Calculated properties

formula & space group & system & method & remark & result \\
\hline
FeIr$_{8}$ & I4/mmm & - & r2SCAN meta-GGA & metallic, and in good metals electrons carry most of the heat & K/G 1.68; v$_{l}$ 5.42 km s⁻¹; S-wave velocity V$_{S}$ 3.12 km s⁻¹; mean acoustic wave velocity 3.46 km s⁻¹; θ$_{D}$ 428 K; minimum phonon thermal conductivity 1.1 W m⁻¹ K⁻¹ \\
Y$_{2}$Cu$_{4}$ZnSi$_{3}$ & P$\bar{4}$m2 & - & r2SCAN meta-GGA & - & R(450 nm) 44 %; R(550 nm) 41 %; R(633 nm) 49 %; R(650 nm) 49 % \\
Na$_{2}$SiO$_{2}$(OH)$_{2}$·4H$_{2}$O & P$\bar{1}$ & Na-site Mg (MgNa), 2i site at (0.13, 0.31, 0.16), under the growth conditions most favorable for the defect & r2SCAN+rVV10 with HSE06 band edges & further charges may be stable & ΔE$_{f}$(q = +1) with the Fermi energy at the VBM -2.10 eV \\
Mg2CuNiGe2 & - & (010) film, about 12 Å thick ({001} on the underlying tetragonal axes), with Cd for the outermost Mg & DFT-LDA & - & work function Φ 4.31 eV \\
La$_{2}$MgPd$_{4}$Ge$_{3}$ & P$\bar{4}$m2 & - & r2SCAN meta-GGA & - & width of the hyperbolic region 0.00 eV; mean imaginary dielectric constant ε₂ due to interband transitions at wavelengths of 800 to 2500 nm 36 \\
WNi3Pt4 & I4/mmm & - & r2SCAN meta-GGA & - & largest on-site spin moment (sphere-integrated) 0.82 Bohr magnetons \\
Mg$_{2}$Zn & P$\bar{6}$2m & - & r2SCAN meta-GGA & - & Mg–Zn nearest-neighbor distance 2.74 angstrom \\
NiRuSi$_{2}$(101) slab & P2$_{1}$ & nonmagnetic calculation & r2SCAN meta-GGA & - & work function Φ 5.05 eV \\
Sc$_{2}$HfRu$_{3}$ & P$\bar{3}$m1 & - & r2SCAN meta-GGA & - & Sc 3d contribution to N(E$_{F}$) in states per eV per Sc atom 0.43; Hf 5d contribution to N(E$_{F}$) in states per eV per Hf atom 0.43; Ru 4d contribution to N(E$_{F}$) in states per eV per Ru atom 0.40 \\
iron dibromide (FeBr$_{2}$) & C2/m & - & r2SCAN+U+rVV10 & - & Fe 3d orbital occupancy per atom 6.2; iron 3d band centre (filled states only, valence band top at zero) -3.55 eV; Br 4p orbital occupancy per atom 5.5; bromine 4p band centre (filled states only, valence band top at zero) -2.18 eV \\
Li$_{3}$TiPt$_{4}$ & I4/mmm & - & r2SCAN meta-GGA & - & electric field gradient V$_{zz}$ at Ti -0.38 ×10²¹ V/m²; EFG asymmetry parameter η at the Ti site 0.00; magnitude of e²qQ/h at the Ti site 2.28 MHz; highest ν$_{NQR}$(Ti) 0.488 MHz \\
ordered Ge$_{0.3}$Si$_{0.7}$ & R3m & (0001) in-plane biaxial strain of +1.5% & AM05 & - & strain energy E$_{s}$ 5.764 meV per atom; avg. in-plane stress (+ = tension) 2.889 GPa \\
AgCoRhF$_{6}$ & P312 & - & r2SCAN+U & - & rigidity modulus 16.7 GPa; E-modulus 45.7 GPa; negative ratio of transverse to axial strain 0.37; density 5.02 g/cm3; B 50.3 GPa; universal elastic anisotropy (A$_{U}$) 0.90 \\
Fr6NiSi2O8 & P-1 & - & r2SCAN+U & - & V/N 22.8 Å³ per atom \\
KNaMg2As2 & P4mm & - & DFT-LDA & - & bulk elastic modulus 35 GPa \\
C$_{21}$H$_{15}$ClO$_{2}$S & P$\bar{1}$ & - & r2SCAN+rVV10 & - & formation energy from the elements -0.06 eV atom⁻¹ \\
KNb$_{3}$O$_{6}$(SeO$_{3}$)$_{2}$ & Pbcm & - & r2SCAN meta-GGA & - & formation energy from the elements -2.19 eV atom⁻¹ \\
C4H12N6O4S2 & C2/c & - & r2SCAN+rVV10 & - & m$_{e}$* (DOS) 5.8 m_e; conduction band effective density of states N$_{c}$ at 300 K 3.5e+20 cm⁻³; E$_{CB2}$ − E$_{CB1}$ 0.07 eV; valence-band hole effective mass 4.1 m_e; DOS effective mass m*$_{DOS}$ (holes) 5.0 m_e; valence band effective density of states N$_{v}$ at 300 K 2.8e+20 cm⁻³ \\
ErWO4Br & P-1 & - & r2SCAN meta-GGA & - & formation energy from the elements -2.76 eV atom⁻¹ \\
TiWRu$_{3}$Al$_{3}$ & Pmm2 & - & r2SCAN meta-GGA & - & density 8.837 g/cm3; average nearest-neighbor distance 2.623 angstrom; a 2.907 angstrom; cell parameter along the b axis 4.294 angstrom; cell parameter along the c axis 9.272 angstrom \\
ZnAu$_{2}$O$_{4}$ & I4$_{1}$/amd & T = 600 K & r2SCAN meta-GGA & - & median group velocity of heat-carrying phonons along the direction of lowest thermal conductivity 1.1 km s⁻¹; κ-weighted median phonon lifetime for transport along the least conductive direction 11 ps \\
NiB(111)/LaCuO$_{2}$(01$\bar{1}$2) stack, coincidence cell 2 & - & - & r2SCAN+rVV10 & this method failed a lab check: work of separation & interfacial work of separation 1.73 J m-2 \\
CrMn2AsN & I-42m & - & r2SCAN meta-GGA & - & Mn–N nearest-neighbor distance 2.03 angstrom; Cr–N nearest-neighbor distance 2.10 angstrom; Mn–As nearest-neighbor distance 2.57 angstrom \\
ordered Ta$_{0.5}$Nb$_{1.5}$C(100) slab & Pmn2$_{1}$ & 9.2 Å thin film & r2SCAN meta-GGA & - & electronic DOS in a window of about ±0.2 eV centered on the Fermi energy 0.520 states/eV per atom \\